Computed values

compound & symmetry & system & method & theoretical band gap [eV] \\
\hline
rhombohedral rubidium germyl & R3m & - & GGA-PBEsol & 1.67 \\
Lu3NbN4 & Cmmm & on the lattice of Sc3NbN4 & HSE & 0.00 \\
monoclinic CuSc$_{2}$CrO$_{6}$ & C2/m & - & PBEsol+DMFT & 0.00 \\
rhombohedral CaTlSBr & R3m & - & HSE & 3.10 \\
monoclinic Tl$_{2}$PbTeO$_{8}$ & P2/m & - & HSE & 0.47 \\
rhombohedral CoSc$_{7}$Br$_{12}$ & R-3 & - & HSE & 0.65 \\
monoclinic CaYAgSe$_{3}$ & P2$_{1}$/m & - & HSE & 1.59 \\
monoclinic PuGe$_{2}$ & C2/c & ε_[001] = +0.75%, uniaxial & HSE & 0.00 \\
rhombohedral Mg$_{5}$S$_{4}$Te & R3m & - & HSE & 2.11 \\
monoclinic CsBeI$_{3}$ & C2/m & - & HSE & 5.11 \\
monoclinic K$_{2}$Nb$_{3}$SbO$_{11}$ & C2/c & - & r²SCAN & 3.47 \\
rhombohedral InGaMgO$_{4}$ & R3m & - & PBEsol+D3(BJ) & 2.07 \\